First-principles data

## tetragonal Hg2Zn3S4Se (I-4m2), (100) facet, 7.9 Å thick film
PET-OMat-S (machine-learned potential) results
surface energy: 0.26 J/m²